DFT results

| compound | symmetry | theory | remark | result |
|---|---|---|---|---|
| Na2Mn3Cl8 | R-3m, rhombohedral | r2SCAN+U | - | bulk-to-shear modulus ratio 2.52; longitudinal sound velocity 3.98 km s⁻¹; transverse elastic wave velocity vt 2.03 km s⁻¹; mean sound speed 2.27 km s⁻¹; Debye temp. 234 K; minimal lattice thermal conductivity (k_min) 0.53 W/(m·K) |
| orthorhombic Bi2GeO5(110) covered by orthorhombic PdSi(111) | - | r2SCAN+rVV10 | - | shortest nearest-neighbor distance across the interface 1.64 Å; interfacial dipole energy 1.86 eV |
| amorphous S-Si-Se (21 at.% Si and 21 at.% Se, balance S) | - | r2SCAN+rVV10 | a learned potential made the glass | density ρ 2.379 g/cm^3; elastic modulus (E) 9.127 GPa; average coordination number Z 2.420; average nearest-neighbor bond length 2.167 Å; ΔEf -0.344 eV/atom |
| CsPa2S5 | Immm, orthorhombic | r2SCAN+rVV10 | - | ΔHf -1.9 eV/atom |
| CuScSnS4 | Imma, orthorhombic | DFT-r2SCAN | - | hole effective mass along the a axis 0.57 m_e; effective mass of holes in the c direction 0.90 m_e; m*h,b 1.4 m_e |
| Li2SbBS4 | Pmn21, orthorhombic | DFT-r2SCAN | - | hull distance 58 meV atom⁻¹; cohesive energy 3.76 eV/atom; density ρ 3.00 g/cm^3; formation energy per atom including spin-orbit coupling -0.793 eV/atom |
| CuScTeO6 | P42nm | DFT-r2SCAN | - | bulk-to-shear modulus ratio 2.02; longitudinal sound velocity 7.38 km s⁻¹; transverse elastic wave velocity vt 4.03 km s⁻¹; mean sound speed 4.49 km s⁻¹; Debye temp. 600 K; minimal lattice thermal conductivity (k_min) 1.7 W/(m·K) |
| L12 Ti3Al | Pm-3m | DFT-r2SCAN | - | Raman scattering efficiency of the most intense mode 0 ×10⁻⁹ per cm per sr; Raman efficiency summed over all modes 0 ×10⁻⁹ per cm per sr |